RhBO3 [R-3c], for T = 600 K / r2SCAN meta-GGA / κL 27 W/m·K / isotopically pure κph 27 W/m·K / lattice thermal conductivity κL for 100 nm grains 16 W/m·K / phonon thermal diffusivity Dph 7.1 mm²/s / volumetric heat capacity at constant volume 3.83 MJ/(m³ K) / specific-heat-weighted anharmonic phonon linewidth in percent of frequency 1.4
Cu2ZnSiTe3S [Cm], at 300 K / r2SCAN meta-GGA / κL 6.0 W/m·K / isotopically pure κph 6.1 W/m·K / lattice thermal conductivity κL for 100 nm grains 2.8 W/m·K / phonon thermal diffusivity Dph 3.8 mm²/s / volumetric heat capacity at constant volume 1.60 MJ/(m³ K) / specific-heat-weighted anharmonic phonon linewidth in percent of frequency 1.7
SrGa2P2 [R-3m], for T = 600 K / r2SCAN meta-GGA / lattice contribution to the thermal conductivity parallel to a 5.3 W/m·K / LTC along the b-axis 5.3 W/m·K / κL,c 4.6 W/m·K
rutile NiF2 [P42/mnm], at 600 K / r2SCAN+U / lattice contribution to the thermal conductivity parallel to a 6.5 W/m·K / LTC along the b-axis 6.5 W/m·K / κL,c 11 W/m·K
Ni2PdO4 [Cmmm], for T = 300 K / r2SCAN+U / lattice contribution to the thermal conductivity parallel to a 12 W/m·K / LTC along the b-axis 12 W/m·K / κL,c 28 W/m·K
Sr2ScAlO5 [Cmc21], for T = 300 K / r2SCAN meta-GGA / κL 4.9 W/m·K / isotopically pure κph 5.0 W/m·K / lattice thermal conductivity κL for 100 nm grains 3.7 W/m·K / phonon thermal diffusivity Dph 2.1 mm²/s / volumetric heat capacity at constant volume 2.39 MJ/(m³ K) / specific-heat-weighted anharmonic phonon linewidth in percent of frequency 2.0
Y3MoO6 [R-3], for T = 600 K / r2SCAN+U / lattice contribution to the thermal conductivity parallel to a 7.7 W/m·K / LTC along the b-axis 7.7 W/m·K / κL,c 6.4 W/m·K
TmAl3(BO3)4 (thulium aluminum borate) [R32], for T = 300 K / r2SCAN meta-GGA / κL 9.3 W/m·K / isotopically pure κph 9.4 W/m·K / lattice thermal conductivity κL for 100 nm grains 7.2 W/m·K / phonon thermal diffusivity Dph 3.4 mm²/s / volumetric heat capacity at constant volume 2.71 MJ/(m³ K) / specific-heat-weighted anharmonic phonon linewidth in percent of frequency 1.1